Calculations on O6 Ru1 Sb2 Sr3 (#164) with r2SCAN yield a unit cell volume of 185.4 Å³ and a number of formula units Z of 1.
With HSE06+D3, we obtain for In2S3 (Cmc21) a unit cell volume (20 atoms) of 483.4 Å³ and a volume per atom of 24.17 Å³.